First-principles data

[HSE06+D3] Ba5 In4 S7 Te4 (Imm2): volume of the unit cell = 1208 Å³, number of atoms in the cell = 40, volume per atom = 30.19 Å³
[r²SCAN+D3(BJ)-ATM] Al1 Hf1 (P-6m2): unit-cell volume (2 atoms) = 38.41 Å³
[r²SCAN] Fe3 Ga1 Ge2 Zr3 (P-62m): volume of the unit cell = 147.3 Å³, number of atoms in the cell = 9
[HSE06] C1 La1 Ru2 Si2 Y1 (Cm): conventional cell volume = 246.7 Å³, number of atoms in the cell = 14